Formula	Symmetry	Functional	Average sound velocity v$_m$ [km s⁻¹]	Maximum speed of sound in any direction [km s⁻¹]	Minimum acoustic velocity v$_{min}$ over all propagation directions [km s⁻¹]	Polycrystalline specific acoustic impedance ρv_L [MRayl]	Cahill–Watson–Pohl κ$_L$,min at T = 300 K [W/(m K)]
BeO	F-43m	r2SCAN meta-GGA	8.00	13.08	5.81	36.4	1.95